Calculated properties

crystal  space group  method  unit cell volume (20 atoms) [Å³]
Eu2CrTaO6  P21/c  DFT-PBE  246.6